Calculated properties

Q: What does GGA-PBEsol give for Au₃CuNi₈ (space group P6̄m2) (remark: another spin order may be lower)?
A: The magnetic moment per formula unit is 3.22 μB.

Task: estimate the r²SCAN result for Mo₂NiRbO₈ (space group P3̄m1) (remark: another spin order may be lower).
Answer: magnetic moment per formula unit 1.00 μB